perovskite KMgF3; OFR2; unit-cell volume (5 atoms) 62.22 Å³